First-principles data

DFT (r2SCAN) predicts that Sc2PtZn (space group No. 123) has an average volume per atom of 17.9 Å^3/atom.

DFT (r2SCAN) predicts that La3GaO6 (space group No. 36) has a C44 of 46.9 GPa, a C55 of 40.6 GPa and a C66 of 34.5 GPa.

DFT (r2SCAN) gives Y3NbO7 (space group C2221) a NLO coefficient d_powder of 0.04 pm/V, a maximum second-order NLO coefficient d for co-polarized fundamental and SH waves of 0.05 pm/V and a Miller's delta of 0.001 pm/V.

DFT (r2SCAN) predicts that Sm3WO6(BO3) (space group No. 173) has an energy of the self-trapped electron level below the conduction band edge of 1.39 eV and an electron self-trapping energy of 0.56 eV.

r2SCAN+rVV10 gives R-3m B13C2(01-12)/R3c BiFeO3(11-20) (remark: this method failed a lab check: work of separation) a work of separation W_sep of 3.65 J m-2.

PBE+U gives MoI2 (space group Cmce) (remark: it relaxed far from the starting structure) a net magnetization of 0.22 μB/atom.

DFT (r2SCAN) gives Lu3BiSn4O14 (space group No. 166) an electron effective mass for density of states calculations of 0.50 mₑ, a NC (300 K) of 8.8e+18 per cm³, an energy of the next conduction band above the lowest one of 1.63 eV, a mh* of 2.4 mₑ, a m*_DOS,h of 7.6 mₑ and a Nv at 300 K of 5.2e+20 per cm³.

DFT (r2SCAN) gives La2NiO2 (space group No. 139) a density ρ of 6.018 g/cm^3, a nearest-neighbor distance averaged over all atoms of 2.570 Å and an average bond length from Ni to its 22 closest atoms of 3.747 Å.

r2SCAN with HSE06 band edges gives Mg on the La site in LaNbO4 (space group No. 88) a number of unpaired electrons in the +2 charge state of 1, a number of unpaired electrons in the +1 charge state of 0.00 and a number of unpaired electrons in the -1 charge state of 0.00.

r2SCAN with spin–orbit coupling predicts that positive charge carriers (holes) in LaYCu2O2Se2 (space group No. 99) has a Seebeck coefficient at 600 K and a carrier concentration of 1e+18 cm⁻³ of 658 μV/K, a Seebeck coefficient at 600 K and a carrier concentration of 1e+19 cm⁻³ of 460 μV/K, a Seebeck coefficient at 600 K and a carrier concentration of 1e+20 cm⁻³ of 272 μV/K and a Seebeck coefficient at 600 K and a carrier concentration of 1e+21 cm⁻³ of 114 μV/K.

DFT (r2SCAN) predicts that La2Au6Al3 (space group R-3c) has a G-modulus of 34.7 GPa, an E of 94.3 GPa, a negative ratio of transverse to axial strain of 0.36, a density ρ of 11.5 g/cm^3, a bulk modulus B of 112 GPa and an AU of 0.15.

r2SCAN+rVV10 predicts that P63/mmc C(0001)/R-3m Bi2Se3(0001) (remark: this method failed a lab check: work of separation) has a work of separation W_sep of 0.323 J m-2.

a search for hops corrected in HSE06 (with a learned potential, which alone relaxed some or all structures) gives ordered Hf0.5Ti0.5O2 (space group No. 14) (ion: Cu, by: interstitial, directions: 1) a HSE06 diffusion barrier for interstitial copper along the most favourable path of 1.54 eV.

B3LYP gives CI4 (space group No. 121) (-1.6% [110] uniaxial strain) a theoretical Eg^dir of 2.424 eV.

DFT (r2SCAN) predicts that Pb5(PO4)3F (space group P63/m) has a mean Bader atomic volume of lead of 21.2 Å^3, a mean Bader atomic volume of phosphorus of 2.9 Å^3, a mean Bader atomic volume of oxygen of 15.2 Å^3 and a mean Bader atomic volume of fluorine of 17.7 Å^3.

DFT (r2SCAN) gives MgZn2-type Li2Ca a CIE L* of 96, a colour parameter a* of 0.00, a yellowness (b*) of 3 and a C* of 3.

hybrid DFT (HSE06) gives AlVO4 (space group No. 63) a conduction-band effective mass of 2.07 mₑ.

DFT-PBEsol predicts that LaLuAsBi (space group No. 160) ((0001) in-plane biaxial strain of -1.5%) has a near-Fermi-level density of states (DOS, window half-width ≈ 0.2 eV) of 0.213 states/eV per atom, an average band velocity magnitude at EF of 5.854 10⁵ m/s, a strain energy Es of 3.918 meV atom⁻¹ and a ⟨σ∥⟩ (tension positive) of -1.408 GPa.

hybrid DFT (HSE06) gives a pair made of Si on the B site and S on the N site in BN (space group No. 216) a total magnetization for charge state q = +2 of 0 μB, a total magnetization for charge state q = +1 of 1 μB and a total magnetization for charge state q = 0 of 0 μB.

r2SCAN+rVV10 predicts that Mg2Rh (space group I4/mmm) has an elongation of the equilibrium crystal habit of 1, a particle flatness (Wulff model) of 2.14, a fractional area of the dominant set of symmetry-equivalent faces on the Wulff polyhedron of 39 %, an area-averaged γ of the equilibrium crystal shape (ECS) of 1.18 J m-2, a 5 nm particle formation energy of -0.228 eV per atom and an equilibrium morphology sphericity of 0.85.

r2SCAN+rVV10 shifted to the HSE06 gap predicts that Cs2Ni3Te4 (space group No. 69) has a n(0) of 2.78, an electronic contribution to the dielectric constant of 7.75, a refractive index at 589 nm of 3.68, a long-wavelength Δn of 0.156, a Δn at 589 nm of 0.394 and a direct-transition absorption onset at α = 1 × 10⁴ cm⁻¹ of 2.02 eV.

r2SCAN shifted to the HSE06 gap gives Bi2SnO5 (space group No. 62) a n(0) of 2.27, an electronic contribution to the dielectric constant of 5.15, a refractive index at 589 nm of 2.37, a long-wavelength Δn of 0.159, a Δn at 589 nm of 0.182 and a V-number of 17.

PBEsol with spin–orbit coupling gives AlB2-type TaB2 (space group No. 191) a maximum phonon energy of 100 meV.

DFT (r2SCAN) gives Mg2Rh3As (space group No. 166) an interband imaginary permittivity ε″ at 3 eV of 9.6 and an interband imaginary permittivity ε″ at 5 eV of 4.8.